[DFT (r2SCAN)] tetragonal KRh₂SbP (I4mm, No. 107): energy above hull = 8 meV/atom, cohesive energy = 4.26 eV/atom, states at Fermi level = 0.27 per eV per atom, unenhanced Sommerfeld coefficient = 3.25 mJ/(mol K²), density = 5.82 g/cm³, formation energy with spin-orbit coupling = -0.729 eV/atom
[DFT (r2SCAN)] tetragonal Ca₂Cu₄AsP₃ (P4̄m2, No. 115): energy above hull = 37 meV/atom, cohesive energy = 3.89 eV/atom, states at Fermi level = 0.27 per eV per atom, unenhanced Sommerfeld coefficient = 6.5 mJ/(mol K²), density = 5.16 g/cm³
[DFT (r2SCAN)] monoclinic La₃MgRh (C2/m, No. 12): energy above hull = 57 meV/atom, cohesive energy = 4.17 eV/atom, states at Fermi level = 0.86 per eV per atom, unenhanced Sommerfeld coefficient = 10.15 mJ/(mol K²), density = 6.01 g/cm³
[DFT (r2SCAN)] cubic Mn₃Fe (Pm3̄m, No. 221): mean linear thermal expansion coefficient at 300 K = 9.064 10⁻⁶/K, mean Grüneisen parameter at 300 K = 2.189, heat capacity at constant pressure at 300 K = 97.76 J/(mol K), entropy at 298.15 K = 113.72 J/(mol K)
[PET-OMAD-S (machine-learned potential)] Mo3Cr (Pm-3n): lowest optical phonon at the zone centre (negative if imaginary) = 131.4 cm⁻¹, mean linear thermal expansion coefficient at 300 K = 4.925 10⁻⁶/K, mean Grüneisen parameter at 300 K = 1.431, heat capacity at constant pressure at 300 K = 93.16 J/(mol K), entropy at 298.15 K = 115.28 J/(mol K)
[r²SCAN+U] ZnV3O7 (P-1): vibrational entropy (50 K) = 13 J/(mol K), vibrational entropy (100 K) = 46 J/(mol K), vibrational entropy (200 K) = 124 J/(mol K), vibrational entropy (298 K) = 196 J/(mol K), vibrational entropy (600 K) = 358 J/(mol K), vibrational entropy (1000 K) = 491 J/(mol K)
[DFT (r2SCAN)] monoclinic Li₂ScPaS₄ (P2/m, No. 10): energy above hull = 53 meV/atom, cohesive energy = 5.01 eV/atom, states at Fermi level = 0.38 per eV per atom, unenhanced Sommerfeld coefficient = 7.04 mJ/(mol K²), density = 4.49 g/cm³, formation energy with spin-orbit coupling = -1.837 eV/atom
[r²SCAN+U] Ca2MnZrO6 (P21/c): isochoric heat capacity (50 K) = 19 J/(mol K), isochoric heat capacity (100 K) = 72 J/(mol K), isochoric heat capacity (200 K) = 153 J/(mol K), isochoric heat capacity (298 K) = 194 J/(mol K), isochoric heat capacity (600 K) = 232 J/(mol K), isochoric heat capacity (1000 K) = 243 J/(mol K)
[DFT (r2SCAN)] Cu2InBSe4 (I-4): isochoric heat capacity (50 K) = 64.0 J/(mol K), isochoric heat capacity (100 K) = 121.6 J/(mol K), isochoric heat capacity (200 K) = 165.6 J/(mol K), isochoric heat capacity (298 K) = 181.6 J/(mol K), isochoric heat capacity (600 K) = 194.4 J/(mol K), isochoric heat capacity (1000 K) = 197.6 J/(mol K)
[DFT (r2SCAN)] monoclinic Li₂CrUS₄ (P2/m, No. 10): energy above hull = 62 meV/atom, cohesive energy = 4.47 eV/atom, states at Fermi level = 0.24 per eV per atom, unenhanced Sommerfeld coefficient = 4.48 mJ/(mol K²), density = 4.78 g/cm³, formation energy with spin-orbit coupling = -1.476 eV/atom
[r²SCAN+rVV10] tetragonal Ag₃SiTe₄ (I4̄2m, No. 121): energy above hull = 30 meV/atom, cohesive energy = 3.09 eV/atom, states at Fermi level = 0.74 per eV per atom, unenhanced Sommerfeld coefficient = 13.92 mJ/(mol K²), density = 5.97 g/cm³, formation energy with spin-orbit coupling = -0.046 eV/atom
[DFT (r2SCAN)] monoclinic LaCuAl (C2/m, No. 12): energy above hull = 17 meV/atom, cohesive energy = 4.17 eV/atom, states at Fermi level = 0.67 per eV per atom, unenhanced Sommerfeld coefficient = 4.74 mJ/(mol K²), density = 5.78 g/cm³
[PBEsol+DMFT] VZr3Se5Te3 (P3m1), on the lattice of VPt3Se5Te3: electronic heat capacity coefficient γ = 74.41 mJ/(mol K²)
[r²SCAN+U] W17O47 (P2/m): states at Fermi level = 0.06 per eV per atom, unenhanced Sommerfeld coefficient = 9.6 mJ/(mol K²), density = 7.42 g/cm³, states at Fermi level with spin-orbit coupling = 0.07 per eV per atom
[PBEsol+DMFT] rhombohedral BaIrRh₂In₄ (R3̄m, No. 166), +4.5% biaxial strain in the (11-20) plane: electronic heat capacity coefficient γ = 11.544 mJ/(mol K²)
[DFT (r2SCAN)] orthorhombic TiTa₁₄Ru (Cmmm, No. 65): energy above hull = 49 meV/atom, cohesive energy = 7.71 eV/atom, states at Fermi level = 1.09 per eV per atom, unenhanced Sommerfeld coefficient = 41.3 mJ/(mol K²), density = 15.79 g/cm³, formation energy with spin-orbit coupling = -0.069 eV/atom
[DFT (r2SCAN)] cubic WMo₂Cr (F4̄3m, No. 216): energy above hull = 119 meV/atom, cohesive energy = 5.56 eV/atom, states at Fermi level = 0.42 per eV per atom, unenhanced Sommerfeld coefficient = 3.92 mJ/(mol K²), density = 12.05 g/cm³, formation energy with spin-orbit coupling = 0.121 eV/atom
[DFT (r2SCAN)] hexagonal Y₃Ni₂In₄ (P6̄, No. 174): energy above hull = 0.0 meV/atom, cohesive energy = 4.07 eV/atom, states at Fermi level = 0.34 per eV per atom, unenhanced Sommerfeld coefficient = 7.11 mJ/(mol K²), density = 7.20 g/cm³
[a learned potential, harmonic, at constant volume, without any electrons' part, on a structure that the potential relaxed and DFT didn't] tetragonal RuB₄ (ruthenium tetraboride) (P4₂/nmc, No. 137): harmonic heat capacity at 298 K by a learned potential = 75.5 J/(mol K)
[DFT (r2SCAN)] cubic MgNi₆ZnN₂ (Fm3̄m, No. 225): energy above hull = 58 meV/atom, cohesive energy = 4.25 eV/atom, states at Fermi level = 0.52 per eV per atom, unenhanced Sommerfeld coefficient = 12.2 mJ/(mol K²), density = 7.40 g/cm³
[DFT (r2SCAN)] VAsP (C2/m): energy above hull = 75 meV/atom, cohesive energy = 4.18 eV/atom, states at Fermi level = 0.13 per eV per atom, unenhanced Sommerfeld coefficient = 0.90 mJ/(mol K²), density = 5.90 g/cm³
[PBEsol+DMFT] CoRhNi2Cu3 (P21/m): electronic heat capacity coefficient γ = 77.84 mJ/(mol K²)
[DFT (r2SCAN)] monoclinic Hf₂NiP (P2₁/m, No. 11): energy above hull = 0.0 meV/atom, cohesive energy = 6.23 eV/atom, states at Fermi level = 0.51 per eV per atom, unenhanced Sommerfeld coefficient = 4.80 mJ/(mol K²), density = 11.53 g/cm³, formation energy with spin-orbit coupling = -1.040 eV/atom
[DFT (r2SCAN)] cubic Fe₁₀GaB₃ (Fm3̄m, No. 225): energy above hull = 103 meV/atom, cohesive energy = 4.95 eV/atom, states at Fermi level = 0.41 per eV per atom, unenhanced Sommerfeld coefficient = 13.7 mJ/(mol K²), density = 7.29 g/cm³